First-principles data

Formula & Space group & Theory & Result \\
\hline
barium iridium trioxide (BaIrO$_{3}$) & #221 & optB88-vdW & volume of the conventional unit cell 66.60 Å³; number of atoms in the cell 5 \\
tricesium arsenide (Cs$_{3}$As) & #87 & r2SCAN+rVV10 & cell volume (Z = 8) 1831 Å³ \\
RuPd$_{2}$Al$_{2}$Pb & #123 & r2SCAN & unit-cell volume 95.76 Å³; number of atoms in the cell 6; volume per atom 15.96 Å³ \\
Rb(H$_{2}$SeO$_{3}$)(HSeO$_{3}$) & #19 & B3LYP & unit cell volume (48 atoms) 740.2 Å³ \\
Mg$_{2}$Tb$_{3}$Nd$_{5}$Ni$_{2}$ & #216 & PBE & cell volume 2674 Å³; number of atoms in the cell 96; volume per atom 27.85 Å³ \\
DyNi4P3 & P4/mmm & r2SCAN & unit-cell volume 104.2 Å³; number of atoms in the cell 8; volume per atom 13.03 Å³ \\
TiZnCu2S2Se2 & Ama2, orthorhombic & PET-OMat-S (machine-learned potential) & conventional cell volume (Z = 4) 666.7 Å³; volume per atom 20.83 Å³ \\
CrPd3 & I4/mmm & TM & volume of the unit cell (16 atoms) 230.3 Å³ \\